compound, space group, method, remark, net moment [μB per formula unit]
Na2TiS3, "C2/m, #12", r2SCAN+rVV10, -, 0.00
Cd11Zn4NbTe16, "Fmm2, #42", r2SCAN+rVV10, the magnetic order is undecided, 3.00
CaNi(CO3)2, R-3, r2SCAN+U, -, 2.0
gamma-nitrate of potash, -, r2SCAN+rVV10, -, 0.00
Sn12PoS23, "P1, #1", HSE06+D3, -, 0.00
ErRh2Zn, "Fm-3m, #225", r²SCAN, 4f moments left out, 0.00
CsCuF3, "P4/mbm, #127", LDA, -, 0.00
NiMo2O7, "C2, #5", r2SCAN+U, -, 0.00
MnGa2SbO8, "Cmmm, #65", LDA, -, 2.07
Fe2CoGe, F-43m, TASK, -, 6.41
cadmium metaarsenate, "P-31m, #162", r2SCAN+rVV10, -, 0.00
Na6ZnS4, "P6_3mc, #186", r²SCAN, -, 0.00